Simulation summary

1. KMoCl6 (R-3): r2SCAN density of states within about 0.2 eV of the Fermi level 0.638 states/eV per atom, spin polarisation near the Fermi level 100 %, largest spin moment on one atom 0.826 μB